Computed values

When TaHf2TiO8 (P2, #3) is calculated with DFT (PBEsol), the unit cell volume is 156.8 Å³ and the number of atoms in the cell is 12.